Calculated properties

YCu<sub>8</sub>Zn<sub>4</sub> intermetallic [I4/mmm] by r2SCAN → hyperbolic window width 0.00 eV, ⟨ε<sub>2</sub>^inter⟩ (800–2500 nm) 56
Mg<sub>8</sub>Ni<sub>2</sub>Pd intermetallic [C2/m] by r2SCAN → hyperbolic window width 0.00 eV, ⟨ε<sub>2</sub>^inter⟩ (800–2500 nm) 31
MgMoNi6 [P4/mmm] by r2SCAN → hyperbolic window width 0.00 eV, ⟨ε<sub>2</sub>^inter⟩ (800–2500 nm) 61
HfZrNiCu [Amm2] by r2SCAN → hyperbolic window width 0.00 eV, ⟨ε<sub>2</sub>^inter⟩ (800–2500 nm) 44
Nb<sub>2</sub>RhPt intermetallic [I4/mmm] by r2SCAN → hyperbolic window width 0.00 eV, ⟨ε<sub>2</sub>^inter⟩ (800–2500 nm) 22
NbPt<sub>3</sub>Al<sub>2</sub> intermetallic [P4/mmm] by r2SCAN → hyperbolic window width 0.00 eV, ⟨ε<sub>2</sub>^inter⟩ (800–2500 nm) 36
Ba<sub>2</sub>Ag<sub>3</sub>Sn<sub>6</sub> intermetallic [P-62m] by r2SCAN → hyperbolic window width 0.00 eV, ⟨ε<sub>2</sub>^inter⟩ (800–2500 nm) 40
ScPt2In2 [Pmmn] by r2SCAN → hyperbolic window width 0.00 eV, ⟨ε<sub>2</sub>^inter⟩ (800–2500 nm) 29
SrLaMg<sub>10</sub> intermetallic [Pmmm] by r2SCAN → hyperbolic window width 0.00 eV, ⟨ε<sub>2</sub>^inter⟩ (800–2500 nm) 42
Y<sub>6</sub>CuAl<sub>2</sub> intermetallic [P4<sub>2</sub>/mnm] by r2SCAN → hyperbolic window width 0.00 eV, ⟨ε<sub>2</sub>^inter⟩ (800–2500 nm) 40
BaZnSn intermetallic [P6<sub>3</sub>/mmc] by r2SCAN → hyperbolic window width 0.00 eV, ⟨ε<sub>2</sub>^inter⟩ (800–2500 nm) 14
Sc4AgAl3 [Pmmm] by r2SCAN → hyperbolic window width 0.00 eV, ⟨ε<sub>2</sub>^inter⟩ (800–2500 nm) 27
Zr5S4 [I4/m] by r2SCAN → hyperbolic window width 0.00 eV, ⟨ε<sub>2</sub>^inter⟩ (800–2500 nm) 31
Y<sub>2</sub>IrGa<sub>8</sub> intermetallic [P4/mmm] by r2SCAN → hyperbolic window width 0.00 eV, ⟨ε<sub>2</sub>^inter⟩ (800–2500 nm) 38
Y<sub>2</sub>Pd<sub>5</sub>Pt<sub>5</sub> intermetallic [Pmmm] by r2SCAN → hyperbolic window width 0.00 eV, ⟨ε<sub>2</sub>^inter⟩ (800–2500 nm) 41
Ti<sub>2</sub>RhZn intermetallic [P4/mmm] by r2SCAN → hyperbolic window width 0.00 eV, ⟨ε<sub>2</sub>^inter⟩ (800–2500 nm) 34